At the r2SCAN level, Cu1 Na3 S6 Ti2 (C2/m) shows a unit-cell volume of 439.7 Å³, a number of atoms in the cell of 24 and a volume per atom of 18.32 Å³.
At the PBE level, Fe4 Ni1 (C2/m) shows a volume of the conventional unit cell (10 atoms) of 115.9 Å³.
At the r2SCAN level, Al1 In5 N6 (Pm) shows a unit cell volume of 176.1 Å³ and a number of atoms in the cell of 12.
According to BLYP, CaPtAu2 (P4/mmm) has a volume of the unit cell of 81.64 Å³ and a number of formula units Z of 1.
According to r2SCAN+rVV10, O4 Sc2 Y1 (Cmmm) has a unit cell volume (14 atoms) of 181.2 Å³ and a volume per atom of 12.94 Å³.
At the PET-OMat-S (machine-learned potential) level, Hg3 S1 Te2 (P1) shows a volume of the conventional unit cell (Z = 2) of 385.8 Å³.
At the PET-OMat-S (machine-learned potential) level, Ge1 Si7 (P3m1) shows a cell volume (8 atoms) of 166.2 Å³ and a volume per atom of 20.77 Å³.
At the r2SCAN+rVV10 level, Mg4 Nb6 O19 (I23) shows a unit cell volume of 679.8 Å³ and a number of atoms in the cell of 58.
At the r2SCAN level, Al2 As4 Sr3 (C2/c) shows a unit cell volume (36 atoms) of 972.0 Å³ and a volume per atom of 27.00 Å³.
According to r2SCAN, MnP-type platinum silicide has a unit-cell volume of 120.6 Å³, a number of atoms in the cell of 8 and a volume per atom of 15.07 Å³.
At the r2SCANh level, AgAsSe2 (R-3m) shows a volume of the unit cell (hexagonal axes, Z = 3) of 256.6 Å³.
According to optPBE-vdW, Hf2TiAlC4 (Pmmm) has a volume of the conventional unit cell of 92.86 Å³ and a number of formula units Z of 1.
At the r2SCAN+D3(BJ) level, F6 Ge1 K1 Rb1 (P3m1) shows a volume of the conventional unit cell of 130.8 Å³ and a number of atoms in the cell of 9.
At the r2SCAN level, Cd1 P1 Ra1 Se2 Sm1 (Cmcm) shows a cell volume V of 695.0 Å³ and a number of formula units Z of 4.
According to PBE, B2 Ba1 Hf1 O6 (R-3c) has a volume of the unit cell (hexagonal axes) of 804.0 Å³ and a number of formula units Z of 6.
According to PET-OMAD-S (machine-learned potential), Bi2 Ge1 Mg1 (I-42d) has a unit cell volume of 546.7 Å³ and a number of formula units Z of 4.
According to MACE-MPA-0 (machine-learned potential), As1 Ga3 In2 P4 (Imm2) has a unit cell volume of 474.1 Å³, a number of formula units Z of 2 and a volume per atom of 23.70 Å³.
At the r2SCAN level, Fe1 Mn3 Si4 Y2 (P-4m2) (remark: doubtful) shows a unit-cell volume of 156.7 Å³, a number of atoms in the cell of 10 and a volume per atom of 15.67 Å³.
At the mBEEF level, Ti3AlB (Pm-3m) shows a cell volume (Z = 1) of 76.61 Å³.
According to r2SCAN, Hf1 Mo1 Ni1 Ti1 (F-43m) has a unit cell volume (Z = 4) of 250.3 Å³.
According to r2SCAN, Mg3MoN4 (Pmn21) has a unit cell volume (16 atoms) of 204.0 Å³.
According to PBEsol, Cd3 Hg1 Se2 Te2 (P3m1) has a unit cell volume of 250.6 Å³ and a number of formula units Z of 1.
At the MACE-MPA-0 (machine-learned potential) level, Co2 Sc1 Ti1 (Fm-3m) shows a cell volume V of 227.0 Å³, a number of formula units Z of 4 and a volume per atom of 14.19 Å³.
According to r2SCAN, Sc2Co2Ga (Immm) has a unit-cell volume (Z = 2) of 156.9 Å³ and a volume per atom of 15.69 Å³.